First-principles data

Y2RuIrGa2 [Pmn21]
functional: DFT-PBE
net magnetic moment per f.u.: 0.00 μB

γ′-Fe4N [Pm-3m]
functional: rVV10
net magnetic moment per f.u.: 9.80 μB

Ba3Sc2O5Te [P4/mmm]
functional: DFT-r2SCAN
net magnetic moment per f.u.: 0.00 μB

Hf4Os3Ir [Im-3m]
functional: DFT-r2SCAN
net magnetic moment per f.u.: 0.00 μB

ZrBrCl [Pnma]
functional: r²SCAN+D3
net magnetic moment per f.u.: 0.00 μB

ilmenite-type ZnSiO3 [R-3]
functional: DFT-r2SCAN
net magnetic moment per f.u.: 0.00 μB

USn3 [Pm-3m]
functional: DFT-HSE06
remark: not the ground state; doubtful
net magnetic moment per f.u.: 2.59 μB

BaMoF6 [R-3m]
functional: DFT-PBEsol
remark: another spin order may be lower
net magnetic moment per f.u.: 2.0 μB

UPS [P4/nmm]
functional: PBEsol+D4
net magnetic moment per f.u.: 1.94 μB

Hg26O25(O3) [C2]
functional: DFT-HSE06
net magnetic moment per f.u.: 0.00 μB

Ca2Cd2P2Te [R-3m]
functional: r²SCAN+rVV10
net magnetic moment per f.u.: 0.00 μB

KZn(SO4)Cl [P-1]
functional: DFT-r2SCAN
net magnetic moment per f.u.: 0.00 μB

Ba3SrIr2O9 [P-3m1]
functional: DFT-r2SCAN
net magnetic moment per f.u.: 4.00 μB

C14 Laves phase ZrTc2
functional: DFT-r2SCAN
net magnetic moment per f.u.: 0.00 μB

CuGaSeS [I212121]
functional: DFT-HSE06
net magnetic moment per f.u.: 0.00 μB

Bi8Ge6O23(O2) [P1]
functional: DFT-HSE06
net magnetic moment per f.u.: 0.00 μB